First-principles data

Na4Sc3CrSe8 [R-3m]
functional: r2SCAN
largest sphere-integrated spin magnetisation: 2.99 μB